crystal	symmetry	method	mean-field transition temperature TMF [K]	Weiss temperature [K]	bandwidth of spin-wave excitations [meV]	max. magnon speed [km s⁻¹]
Sr2LaMoO6	C2/m	r2SCAN+U	30	-29	16	11